Simulation summary

CsPrCoS3 (Cmcm) by HSE06 (remark: 4f levels left out) -> calculated band-gap energy 2.34 eV
Ga3LaSr (No. 63) by r²SCAN -> absolute value of eQV_zz/h at the lanthanum nucleus 11.1 MHz, highest La NQR frequency 2.31 MHz
CuIr3O8 (No. 71) by r²SCAN -> mean atomic volume 10.4 A^3/atom
Li2GeMoN4 (I-4) by r²SCAN -> convex hull distance ΔE_hull 65 meV per atom, E_coh 4.54 eV/atom, crystallographic density Dx 4.18 g/cm3
BaSn2Te3 (No. 164) by r2SCAN+rVV10 -> largest phonon frequency in the Brillouin zone 144 1/cm, ωLO,max at Γ 143 1/cm, arithmetic mean of the phonon frequencies 77 1/cm, Debye temperature θD from the average phonon frequency 148 K, largest gap in the phonon spectrum 0 1/cm, E_ZPE 14.3 meV per atom
SrTe4Y3 (No. 160) by r2SCAN+rVV10 -> crystallographic density Dx 5.82 g/cm3, energy relative to the most stable decomposition products 49 meV per atom, E_coh 4.75 eV/atom, electronic density of states at the Fermi level N(EF) 0.55 per eV per atom
In9La11Rh4 (No. 65) by r²SCAN -> plasma frequency 2.41 eV, Fermi-surface rms average of vF 2.96 ×10⁵ m/s, resistivity–mean free path product (ρλ) 27.5 ×10⁻¹⁶ Ω m², minimum plasma frequency 1.62 eV, highest plasma frequency ωp in any direction 3.35 eV, resistivity–mean free path product along the best axis 15.5 ×10⁻¹⁶ Ω m²
As2Si2TaV (No. 99) by r²SCAN -> heat of formation -0.49 eV/atom